DFT results

Within HSE06, n-type carriers in rhombohedral NaHoS2 [R-3m] is found to have a thermoelectric power at 300 K and a carrier density of 1e+18 cm⁻³ of -529 uV/K, a thermoelectric power at 300 K and a carrier density of 1e+19 cm⁻³ of -332 uV/K, a thermoelectric power at 300 K and a carrier density of 1e+20 cm⁻³ of -151 uV/K and a thermoelectric power at 300 K and a carrier density of 1e+21 cm⁻³ of -41 uV/K. P-type carriers in tetragonal MgZnS2 [P-4m2] was studied in r2SCAN with spin–orbit coupling, where its thermoelectric power at 300 K and a carrier density of 1e+18 cm⁻³ equals 634 uV/K, its thermoelectric power at 300 K and a carrier density of 1e+19 cm⁻³ equals 437 uV/K, its thermoelectric power at 300 K and a carrier density of 1e+20 cm⁻³ equals 249 uV/K and its thermoelectric power at 300 K and a carrier density of 1e+21 cm⁻³ equals 97 uV/K. Within HSE06 with spin–orbit coupling, n-type carriers in monoclinic GaSnF4 [C2/m] is found to have a thermoelectric power at 300 K and a carrier density of 1e+18 cm⁻³ of -511 uV/K, a thermoelectric power at 300 K and a carrier density of 1e+19 cm⁻³ of -321 uV/K, a thermoelectric power at 300 K and a carrier density of 1e+20 cm⁻³ of -170 uV/K and a thermoelectric power at 300 K and a carrier density of 1e+21 cm⁻³ of -68 uV/K. Holes in cubic SrHfO3 [Pm-3m] was studied in r2SCAN with spin–orbit coupling, where its thermoelectric power at 300 K and a carrier density of 1e+18 cm⁻³ equals 733 uV/K, its thermoelectric power at 300 K and a carrier density of 1e+19 cm⁻³ equals 535 uV/K, its thermoelectric power at 300 K and a carrier density of 1e+20 cm⁻³ equals 339 uV/K and its thermoelectric power at 300 K and a carrier density of 1e+21 cm⁻³ equals 158 uV/K.